formula  symmetry  system  theory  remark  formation enthalpy [eV/atom]  lab value
Co2RuSi2  I4/mmm  -  LDA  doubtful: it includes the strain energy of another functional's geometry  -0.20  -
hexagonal gold (Au)  P63/mmc  -  r2SCAN+rVV10  -  0.00  -
orthorhombic ordered CsPt2Ge1.5Si0.5  Cmcm  -  r²SCAN  -  -0.53  -
orthorhombic Mg3Ag3Ga8  Immm  -  r²SCAN  -  -0.09  -
monoclinic CuIrS2  C2/m  -  r²SCAN  -  -0.35  -
trigonal V3Br7Cl  P3m1  -  r2SCAN+U+rVV10  -  -1.13  -
orthorhombic NaGe3P3  Pmc21  -  rVV10  -  -0.19  -
orthorhombic GdAgTi2O6  Pmc21  -  r²SCAN  -  -3.00  -
rhombohedral silicon monoarsenide (SiAs)  R3m  -  r2SCAN+rVV10  -  -0.10  -
monoclinic Sr2Pd6ZnSi  C2/m  -  r²SCAN  -  -0.62  -
monoclinic LiCa2Mg2AlN4  P21/c  -  r²SCAN  -  -1.09  -
paramelaconite (Cu4O3)  -  -  vdW-DF2  -  -0.79  -
CaSiN2  Pbca  -  HSEsol  -  -1.41  -
monoclinic KLi4AlO4  P21/c  -  r²SCAN  -  -2.32  -
Ra4AcMn3O12  R-3m  -  r2SCAN+U  -  -2.58  -
monoclinic Rh6Pt  C2/m  -  r²SCAN  -  -0.01  -
orthorhombic RhSbTe  Pmn21  -  LAK  -  -0.51  -
hexagonal uranium monoantimonide (USb)  P63/mmc  initialized in the wurtzite phase  HSE  -  -0.74  USb (Fm-3m): formation enthalpy -138.5 kJ/mol, or -0.7177 eV/atom (298.15 K, direct reaction calorimetry)
orthorhombic Bi2TeSe2  Immm  -  r2SCAN+rVV10  -  -0.28  Bi2TeSe2 (R-3m): formation enthalpy -128 kJ/mol
cubic Fr2GdAgCl6  Fm-3m  -  r2SCAN+rVV10  -  -2.19  -
TaNb14W  Cmmm  -  r²SCAN  -  0.00  -
Mg2Cd2Te3S  Pm  -  PET-MAD-S 1.6 (machine-learned potential)  -  -0.85  -
cubic Ta6IrSn  Pm-3  -  r²SCAN  -  -0.25  -
ZrWTe4  P-6m2  -  r2SCAN+rVV10  -  -0.45  -